Q: What does r2SCAN meta-GGA give for tetragonal La4Zn2O in I4/mmm?
A: The E_above_hull is 40 meV per atom, the E_coh is 4.11 eV/atom, the DOS at E_F is 0.41 per eV per atom, the γ_bare is 6.86 mJ/(mol K²) and the mass density is 6.18 g cm⁻³.

Task: estimate the r2SCAN meta-GGA result for La4CoInTe in Cmcm.
Answer: E_above_hull 60 meV per atom, E_coh 4.30 eV/atom, DOS at E_F 0.69 per eV per atom, γ_bare 11.48 mJ/(mol K²), mass density 6.42 g cm⁻³ and ΔH_f (incl. SOC) -0.707 eV/atom

Task: estimate the r2SCAN meta-GGA result for tetragonal CaNi2Ga2B in P4/mmm.
Answer: E_above_hull 88 meV per atom, E_coh 4.28 eV/atom, DOS at E_F 0.34 per eV per atom, γ_bare 4.86 mJ/(mol K²) and mass density 5.91 g cm⁻³

Q: What does r2SCAN meta-GGA give for SrPdGe3 in I4mm?
A: The E_above_hull is 0.0 meV per atom, the E_coh is 4.07 eV/atom, the DOS at E_F is 0.34 per eV per atom, the γ_bare is 4.05 mJ/(mol K²) and the mass density is 6.62 g cm⁻³.

Q: What does r²SCAN+rVV10 give for monoclinic Ba6Si2I3Br in C2/m?
A: The E_above_hull is 33 meV per atom, the E_coh is 3.76 eV/atom, the DOS at E_F is 0.15 per eV per atom, the γ_bare is 4.3 mJ/(mol K²), the mass density is 4.40 g cm⁻³ and the ΔH_f (incl. SOC) is -1.350 eV/atom.

Task: estimate the r2SCAN meta-GGA result for Ba4IrSn in C2/c.
Answer: E_above_hull 88 meV per atom, E_coh 3.52 eV/atom, DOS at E_F 0.40 per eV per atom, γ_bare 5.64 mJ/(mol K²), mass density 5.96 g cm⁻³ and ΔH_f (incl. SOC) -0.412 eV/atom

Task: estimate the r²SCAN+rVV10 result for orthorhombic CsK2PuCl5 in Immm.
Answer: E_above_hull 76 meV per atom, E_coh 3.67 eV/atom, DOS at E_F 0.11 per eV per atom, γ_bare 2.25 mJ/(mol K²), mass density 3.39 g cm⁻³ and ΔH_f (incl. SOC) -2.201 eV/atom

Q: What does r2SCAN meta-GGA give for orthorhombic Nb4VW3 in Pmmm?
A: The E_above_hull is 45 meV per atom, the E_coh is 6.80 eV/atom, the DOS at E_F is 0.83 per eV per atom, the γ_bare is 15.76 mJ/(mol K²), the mass density is 12.1 g cm⁻³ and the ΔH_f (incl. SOC) is -0.007 eV/atom.